DFT results

SrCa(CO$_{3}$)$_{2}$ (No. 15)
functional: r²SCAN + spin-orbit coupling
magnitude of the valence-band spin splitting: 0.00 meV
VB spin-splitting coefficient α: 0.00 eV Å
spin splitting of the conduction band: 0.00 meV
conduction-band spin-splitting coefficient α: 0.00 eV Å

NaTaF6 (P42/mcm)
functional: evGW0@PBEsol
calculated E$_{g}$: 11.35 eV

Mg$_{3}$Zn$_{3}$S$_{2}$Te$_{3}$Se (No. 8)
functional: DFT-r2SCAN
E$_{f}$: -0.97 eV atom⁻¹

Zr$_{4}$SnSe$_{10}$ (No. 12), freestanding sheet, 2L
functional: rVV10
cleaving energy: 0.40 J m⁻²